Computed values

| Formula | Space group | Theory | Result |
|---|---|---|---|
| CaCuOS | Pmmm | PBE | volume of the conventional unit cell (Z = 1) 67.10 Å³ |
| ScBi3S6 | R-3 | SevenNet-l3i5 (machine-learned potential) | volume of the conventional unit cell (hexagonal axes, Z = 6) 1605 Å³ |
| YNi2Au3 | Cm | r²SCAN | volume of the conventional unit cell 593.6 Å³; number of formula units Z 6; volume per atom 16.49 Å³ |
| AgSb | C2/m | r²SCAN | volume of the conventional unit cell 194.9 Å³; number of atoms in the cell 8; volume per atom 24.36 Å³ |